compound & symmetry & functional & net magnetization [μ_B/atom] \\
\hline
Zr4Fe5Al & P4/mmm & r²SCAN & 0.26 \\
Cs4H2Te & Cmmm & r2SCAN+rVV10 & 0.00 \\